compound, space group, method, result
monoclinic ordered In0.2Al0.8P, "Cm, No. 8", r²SCAN, cell volume V 429.4 Å³; number of atoms in the cell 20; volume per atom 21.47 Å³
monoclinic GaAl3As2Sb2, "Cm, No. 8", PBEsol+D3(BJ), cell volume V 402.1 Å³; number of formula units Z 2
tetragonal HfAuSi2, "P4/nmm, No. 129", r²SCAN, cell volume V 134.1 Å³; number of formula units Z 2
trigonal BaSr2NbSn2O9, "P3m1, No. 156", PBEsol, cell volume V 209.5 Å³; number of formula units Z 1